DFT results

intermetallic MoIr5 in P-62m, no. 189 by r2SCAN → spectral reflectance R(λ) at 450 nm 67 %, spectral reflectance R(λ) at 550 nm 67 %, spectral reflectance R(λ) at 633 nm 68 %, spectral reflectance R(λ) at 650 nm 68 %
Ca2Cu4GeP3 in P-4m2, no. 115 by r2SCAN → spectral reflectance R(λ) at 450 nm 37 %, spectral reflectance R(λ) at 550 nm 35 %, spectral reflectance R(λ) at 633 nm 42 %, spectral reflectance R(λ) at 650 nm 45 %
titanium molybdenum gallium carbide TiMo3Ga2C2 in P3m1, no. 156 by r2SCAN → spectral reflectance R(λ) at 450 nm 49 %, spectral reflectance R(λ) at 550 nm 49 %, spectral reflectance R(λ) at 633 nm 49 %, spectral reflectance R(λ) at 650 nm 50 %
intermetallic Ni2MnGa in I4/mmm, no. 139 by r2SCAN → spectral reflectance R(λ) at 450 nm 44 %, spectral reflectance R(λ) at 550 nm 49 %, spectral reflectance R(λ) at 633 nm 46 %, spectral reflectance R(λ) at 650 nm 47 %
tantalum selenide TaSe3 in Pmmn, no. 59 by r²SCAN+rVV10 → spectral reflectance R(λ) at 450 nm 35 %, spectral reflectance R(λ) at 550 nm 34 %, spectral reflectance R(λ) at 633 nm 35 %, spectral reflectance R(λ) at 650 nm 34 %
intermetallic Fe2Ni in Immm, no. 71 by r2SCAN → spectral reflectance R(λ) at 450 nm 56 %, spectral reflectance R(λ) at 550 nm 59 %, spectral reflectance R(λ) at 633 nm 57 %, spectral reflectance R(λ) at 650 nm 57 %
TiAl2Si in I4/mmm by r2SCAN → spectral reflectance R(λ) at 450 nm 57 %, spectral reflectance R(λ) at 550 nm 56 %, spectral reflectance R(λ) at 633 nm 57 %, spectral reflectance R(λ) at 650 nm 56 %
intermetallic SrNi4Zn8 in I4/mmm, no. 139 by r2SCAN → spectral reflectance R(λ) at 450 nm 56 %, spectral reflectance R(λ) at 550 nm 57 %, spectral reflectance R(λ) at 633 nm 55 %, spectral reflectance R(λ) at 650 nm 55 %
Mg2Ag4Zn3 in C2/m by r2SCAN → spectral reflectance R(λ) at 450 nm 65 %, spectral reflectance R(λ) at 550 nm 57 %, spectral reflectance R(λ) at 633 nm 71 %, spectral reflectance R(λ) at 650 nm 73 %
Ta3SiN in Cmcm by r2SCAN → spectral reflectance R(λ) at 450 nm 52 %, spectral reflectance R(λ) at 550 nm 51 %, spectral reflectance R(λ) at 633 nm 56 %, spectral reflectance R(λ) at 650 nm 57 %
scandium magnesium antimonide Sc6MgSb2 in P-62m, no. 189 by r2SCAN → spectral reflectance R(λ) at 450 nm 39 %, spectral reflectance R(λ) at 550 nm 41 %, spectral reflectance R(λ) at 633 nm 44 %, spectral reflectance R(λ) at 650 nm 46 %
CaMgPd2 in P4/mmm by r2SCAN → spectral reflectance R(λ) at 450 nm 51 %, spectral reflectance R(λ) at 550 nm 63 %, spectral reflectance R(λ) at 633 nm 70 %, spectral reflectance R(λ) at 650 nm 71 %
Hf3Zr2Ni2 in C2/m by r2SCAN → spectral reflectance R(λ) at 450 nm 53 %, spectral reflectance R(λ) at 550 nm 53 %, spectral reflectance R(λ) at 633 nm 58 %, spectral reflectance R(λ) at 650 nm 59 %
YAu2Zn2Ga2 in R-3m by r2SCAN → spectral reflectance R(λ) at 450 nm 48 %, spectral reflectance R(λ) at 550 nm 50 %, spectral reflectance R(λ) at 633 nm 54 %, spectral reflectance R(λ) at 650 nm 56 %
Mg4Ag3Zn2 in C2/m by r2SCAN → spectral reflectance R(λ) at 450 nm 79 %, spectral reflectance R(λ) at 550 nm 79 %, spectral reflectance R(λ) at 633 nm 77 %, spectral reflectance R(λ) at 650 nm 77 %
intermetallic Sc2Co3Pd in P6_3/mmc, no. 194 by r2SCAN → spectral reflectance R(λ) at 450 nm 54 %, spectral reflectance R(λ) at 550 nm 57 %, spectral reflectance R(λ) at 633 nm 60 %, spectral reflectance R(λ) at 650 nm 60 %
actinium aluminum telluride Ac4AlTe3 in Pm-3m, no. 221 by r²SCAN+rVV10 → spectral reflectance R(λ) at 450 nm 26 %, spectral reflectance R(λ) at 550 nm 31 %, spectral reflectance R(λ) at 633 nm 36 %, spectral reflectance R(λ) at 650 nm 36 %
intermetallic YNiCu2 in Cmcm, no. 63 by r2SCAN → spectral reflectance R(λ) at 450 nm 54 %, spectral reflectance R(λ) at 550 nm 61 %, spectral reflectance R(λ) at 633 nm 58 %, spectral reflectance R(λ) at 650 nm 58 %
terbium copper germanide TbCu2Ge2 in I4/mmm, no. 139 by r2SCAN → spectral reflectance R(λ) at 450 nm 49 %, spectral reflectance R(λ) at 550 nm 47 %, spectral reflectance R(λ) at 633 nm 51 %, spectral reflectance R(λ) at 650 nm 52 %
intermetallic Zr3Al5 in Pmmm, no. 47 by r2SCAN → spectral reflectance R(λ) at 450 nm 50 %, spectral reflectance R(λ) at 550 nm 51 %, spectral reflectance R(λ) at 633 nm 52 %, spectral reflectance R(λ) at 650 nm 52 %
Sr2Pd5Si4 in Cmce by r2SCAN → spectral reflectance R(λ) at 450 nm 37 %, spectral reflectance R(λ) at 550 nm 47 %, spectral reflectance R(λ) at 633 nm 51 %, spectral reflectance R(λ) at 650 nm 52 %
Y4SbTe3 in Pm-3m by r²SCAN+rVV10 → spectral reflectance R(λ) at 450 nm 25 %, spectral reflectance R(λ) at 550 nm 20 %, spectral reflectance R(λ) at 633 nm 18 %, spectral reflectance R(λ) at 650 nm 17 %
Ba4LaS5 in I4/m by r²SCAN+rVV10 → spectral reflectance R(λ) at 450 nm 14 %, spectral reflectance R(λ) at 550 nm 10 %, spectral reflectance R(λ) at 633 nm 7 %, spectral reflectance R(λ) at 650 nm 6 %
intermetallic La5RuIr2 in Cm, no. 8 by r2SCAN → spectral reflectance R(λ) at 450 nm 49 %, spectral reflectance R(λ) at 550 nm 52 %, spectral reflectance R(λ) at 633 nm 53 %, spectral reflectance R(λ) at 650 nm 53 %